DFT results

Crystal, Space group, System, Method, Remark, Result
trigonal CmCu2P2, P-3m1, -, r2SCAN, -, CIE 1976 lightness 69; CIE 1976 a* coordinate 0.00; b* (CIELAB color) 0.00; C* 0.00
Y2NiIr3P4, P-4m2, -, r2SCAN, -, avg. Bader charge (Y) 1.79 e; avg. Bader charge (Ni) 0.06 e; avg. Bader charge (Ir) -0.80 e; avg. Bader charge (P) -0.31 e
orthorhombic dimolybdenum nitride, Pmmn, "(0 1 1) face, terminated by N (out of MoN), with Mo (out of MoN) and Mo beneath", r2SCAN, -, specific surface energy 2.87 J m-2
triclinic C16H32CoN6O14, P-1, -, r2SCAN+rVV10, -, E_hull 154 meV/atom; cohesive energy 4.50 eV per atom; volumetric mass density 1.67 g/cm3
tetragonal Al2Fe4Mn2C, P4/mmm, -, r2SCAN, -, minimum Fe–C interatomic distance 1.91 Å; minimum Mn–C interatomic distance 2.00 Å; closest Fe–Fe contact distance 2.47 Å; minimum Fe–Al interatomic distance 2.54 Å
α-tin monoselenide, -, Sn vacancy (V_Sn), r2SCAN+rVV10 with HSE06 band edges, further charges may be stable, (0/2-) charge transition level above the VBM 0.06 eV; (0/2-) charge transition level below the CBM 0.99 eV
triclinic Zr2HfS2Te3Se, P1, -, r2SCAN+D3(BJ), -, volumetric mass density 5.952 g/cm3; nearest-neighbor distance averaged over all atoms 2.674 Å; lattice parameter along the a axis 7.530 Å; unit-cell parameter b 7.670 Å; unit cell dimension c 9.956 Å
Li2CaAt4, C2/m, -, r2SCAN+rVV10, -, V_zz(Li) 0.035 ×10²¹ V/m²; lithium electric field gradient (EFG) asymmetry parameter 0.59; magnitude of C_Q(Li) 0.034 MHz; highest Li NQR frequency 0.018 MHz; V_zz(Ca) -0.53 ×10²¹ V/m²; calcium electric field gradient (EFG) asymmetry parameter 0.17
ScInSe3, R3m, -, HSE06, -, calculated smallest direct gap 2.67 eV
WRh, Pmma, -, HSE06, -, lowest zone-centre optic mode frequency (negative when imaginary) 31.75 1/cm
β-magnesium silicide, -, -1.2% uniaxial strain along [001], PET-OMAD-S (machine-learned potential), -, lowest zone-centre optic mode frequency (negative when imaginary) 254.6 1/cm
tetragonal ZnMg3Ca4, P4/mmm, -, r2SCAN, -, avg. Bader charge (Ca) 1.22 e; avg. Bader charge (Mg) -1.11 e; avg. Bader charge (Zn) -1.56 e
NH4CsCl2, I41/amd, -, r2SCAN, -, conduction-band density-of-states effective mass 0.45 m_e; effective density of states for electrons at T = 300 K 7.6e+18 per cm³; energy distance from the lowest conduction band to the next 1.31 eV; m_h* 2.1 m_e; valence-band density-of-states effective mass 10 m_e; valence band effective density of states N_v at 300 K 8.2e+20 per cm³
monoclinic InAu2CuO6, C2/c, -, r2SCAN+rVV10, -, volume 12.7 Å^3/atom
rhombohedral Au7K4Ge2, R-3m, -, r2SCAN, -, mean interband ε″ (800–2500 nm) 14
monoclinic HgAg4Ge2S7, Cc, CB electrons, HSE06 with spin–orbit coupling, -, maximum PF/τ at 300 K 1.8 ×10¹⁰ W/(m K² s); maximum PF/τ at 600 K 4.7 ×10¹⁰ W/(m K² s); maximum PF/τ at 900 K 8.2 ×10¹⁰ W/(m K² s)
monoclinic Ir5Fe, P2/m, -, r2SCAN, -, stiffness matrix element C44 173 GPa; stiffness matrix element C55 153 GPa; stiffness matrix element C66 212 GPa; stiffness matrix element C15 -39.3 GPa; stiffness matrix element C25 39.3 GPa; stiffness matrix element C35 -9.7 GPa
HfGaZrOx glass (Hf:Ga:Zr = 67:27:6), -, -, r2SCAN+rVV10, a learned potential made the glass, "κ_min (Cahill-Pohl, 300 K) 0.91 W m-1 K-1; Cahill-Pohl lower limit to the thermal conductivity at high T 1.0 W m-1 K-1; compressional wave velocity 4.78 km s⁻¹; transverse speed of sound 2.43 km s⁻¹"
trigonal LaCaNaH6, P3, -, r2SCAN shifted to the HSE06 gap, -, ordinary index n_o at 589 nm (E ⊥ c) 2.07; index of refraction along c at a wavelength of 589 nm 2.08
cubic ZnAuTiMg, F-43m, -, r2SCAN, -, λ_dip (reflectance) 400 nm; reflectance at the local minimum of the reflection spectrum 34 %
columbite-type magnesium niobate, -, at 300 K, r2SCAN, -, lattice thermal conductivity (k_L) 6.1 W m-1 K-1; isotope-pure lattice thermal conductivity (LTC) 6.2 W m-1 K-1; κ_L at 100 nm grain size 4.3 W m-1 K-1; lattice thermal diffusivity 2.3 mm²/s; volumetric specific heat at constant volume 2.70 MJ/(m³ K); anharmonic phonon linewidth as a percentage of phonon frequency (weighted by heat capacity) 1.7
monoclinic PaBi2Rb2S6, C2/m, -, r2SCAN+rVV10, -, magnetization M 0.09 μB per atom
monoclinic Co2TeO3, C2/c, at 600 K, r2SCAN+U, -, phonon frequency below which 50% of the heat is carried for a grain size of 100 nm 49 1/cm; phonon frequency below which 90% of the heat is carried for a grain size of 100 nm 157 1/cm
triclinic C6H6Ga2F2O4, P-1, -, SevenNet-0+D3(BJ) (machine-learned potential), -, bulk modulus B_0 22 GPa